DFT results

Fe11Ti5O24 (P1)
functional: r2SCAN+U
average Fe Bader charge: 1.73 e
average Ti Bader charge: 2.35 e
average O Bader charge: -1.28 e

Ti4NiAg (P4/mmm)
functional: r²SCAN
average Ti Bader charge: 0.61 e
average Ni Bader charge: -1.44 e
average Ag Bader charge: -1.01 e

C14H6Dy2K2O18 (P-1)
functional: r2SCAN+rVV10
average K Bader charge: 0.90 e
average Dy Bader charge: 2.32 e
average H Bader charge: 0.46 e
average C Bader charge: 0.99 e
average O Bader charge: -1.28 e

Mo2CoNi6 (C2/m)
functional: r²SCAN
average Mo Bader charge: 0.68 e
average Co Bader charge: -0.12 e
average Ni Bader charge: -0.21 e

CrRh6Al (P4/mmm)
functional: r²SCAN
average Cr Bader charge: 1.04 e
average Rh Bader charge: -0.51 e
average Al Bader charge: 2.03 e

TlAc2AgS4 (Cmcm)
functional: r2SCAN+rVV10
average Tl Bader charge: 0.67 e
average Ag Bader charge: 0.27 e
average Ac Bader charge: 2.05 e
average S Bader charge: -1.26 e

C8H12N6O6 (P2_1/c)
functional: r2SCAN+rVV10
average C Bader charge: 1.14 e
average H Bader charge: 0.50 e
average O Bader charge: -1.19 e
average N Bader charge: -1.34 e

ScRuIrGa (Pmmm)
functional: r²SCAN
average Sc Bader charge: 1.56 e
average Ru Bader charge: -0.76 e
average Ir Bader charge: -1.26 e
average Ga Bader charge: 0.46 e

aluminium selenide (Al2Se3) (Cc)
functional: r2SCAN+rVV10
average Al Bader charge: 2.21 e
average Se Bader charge: -1.48 e

C4H6N10 (P2_1/c)
functional: r2SCAN+rVV10
average C Bader charge: 1.60 e
average H Bader charge: 0.50 e
average N Bader charge: -0.94 e

Y3ZrO (Pm-3m)
functional: r²SCAN
average Y Bader charge: 1.06 e
average Zr Bader charge: -1.61 e
average O Bader charge: -1.58 e

calcium ferrate(IV) (CaFeO3) (P-1)
functional: r2SCAN+U
average Ca Bader charge: 1.63 e
average Fe Bader charge: 1.89 e
average O Bader charge: -1.17 e

Pd2Au3Zn4 (C2/m)
functional: r²SCAN
average Pd Bader charge: -0.32 e
average Au Bader charge: -0.53 e
average Zn Bader charge: 0.56 e

La2NiSi (Amm2)
functional: r²SCAN
average La Bader charge: 1.15 e
average Ni Bader charge: -1.11 e
average Si Bader charge: -1.19 e

Ca2RuPtN (P4/mmm)
functional: r²SCAN
average Ca Bader charge: 1.40 e
average Ru Bader charge: 0.06 e
average Pt Bader charge: -1.44 e
average N Bader charge: -1.42 e

C37H28O4 (I-4)
functional: r2SCAN+rVV10
average O Bader charge: -1.16 e